crystal; space group; theory; remark; magnetic moment [μB/formula unit]
InLi₃Mg₄; #166; DFT-r2SCAN; -; 0.00
CdFe₄Ta; #216; DFT (LDA); another spin order may be lower; 5.16
MnSe₃Th; #63; DFT-r2SCAN; -; 0.00
Be3P2; P213; r²SCAN+rVV10; -; 0.00
K2SrMgSb2; Pmc21; HSEsol; -; 0.00
LaSnZn; #194; DFT-PBE; -; 0.00
In₂NY₆; #225; DFT-r2SCAN; -; 0.67
Ni₃Te₈V₅; #6; r²SCAN+rVV10; the magnetic order is undecided; 0.97